HSE06 with r2SCAN's spin-orbit shift run on vertical SnS/BiTeI heterostructure of monolayers (remark: unreliable, as it has next to no gap) finished: theoretical upper sheet's gap = 2.13 eV